First-principles data

Within AMSET without the carriers' screening of phonons (r²SCAN's bands fitted to HSE06's, with spin-orbit coupling), tetragonal Mg14CdZnO16 in P4/mmm, tetragonal is found to have a share of polar phonons in the pure crystal's scattering of electrons at 900 K of 99 %, a ratio of the best axis's peak power factor with electrons at 900 K by AMSET to the worst axis's at that doping of 1.1, a peak power factor with electrons at 900 K by AMSET along the best axis of 2.0 μW/(cm K²), a conductivity with 10¹⁹ electrons per cm³ at 900 K by AMSET of 16 S/cm and a mobility with 10¹⁹ electrons per cm³ at 900 K by AMSET of 10 cm²/(V s).